Computed values

Formula & Symmetry & Method & Signed inversion gap at the r2SCAN level (positive if normal, negative if inverted) [eV] \\
\hline
TlAgO2 & P63/mmc & r2SCAN with spin-orbit coupling & 0.05 \\